We ran r²SCAN on K3TcO5 (space group P3121) and found that its density-of-states mass of conduction electrons is 8.5 m0, its effective density of states in the conduction band at 300 K is 6.2e+20 cm⁻³, its spacing of the two lowest CBs is 0.03 eV, its effective mass of holes is 29 m0, its mh* (DOS) is 21 m0 and its effective density of states in the valence band at 300 K is 2.4e+21 cm⁻³.